r²SCAN run on tetragonal AlRu3Ta2 (space group P4/mmm) finished: incompressibility = 250 GPa
r²SCAN run on trigonal AlGaMn6Nb2Hf2 (space group P-3m1) finished: incompressibility = 101 GPa
PET-OMat-S (machine-learned potential) run on trigonal TiHf2SiC4 (space group P3m1), 30% unlike-species pairs, P3m1 ordering finished: incompressibility = 160 GPa
r²SCAN run on tetragonal ZnMo (space group I4/mmm) finished: incompressibility = 177 GPa